DFT results

Crystal, Symmetry, Theory, Result
BaYNO, P4/mmm, GGA-PBEsol, conventional cell volume (4 atoms) 70.45 Å³
B19 TiAu, Pmma, GGA-PBEsol, volume of the conventional unit cell 64.94 Å³; number of formula units Z 2